When KMg4Sb3 (P4/mmm) is calculated with PBE, the total magnetic moment per atom is 0.00 μB/atom. When orthorhombic BaAl3 (No. 63) is calculated with r²SCAN, the total magnetic moment per atom is 0.00 μB/atom. When rhombohedral BiSF (No. 160) is calculated with HSE06+D3, the total magnetic moment per atom is 0.00 μB/atom. When tetragonal ScHfON (No. 123) is calculated with r²SCAN, the total magnetic moment per atom is 0.00 μB/atom.